Calculated properties

| formula | space group | method | result |
|---|---|---|---|
| SnCuLu | P63mc | r²SCAN | reflectance (450 nm) 50 %; reflectance (550 nm) 58 %; reflectance (633 nm) 58 %; reflectance (650 nm) 57 % |
| CdMgTe2 | Pm | HSE06 | computed least direct gap 2.11 eV; computed band gap with spin-orbit coupling 1.84 eV; computed least direct gap with spin-orbit coupling 1.84 eV |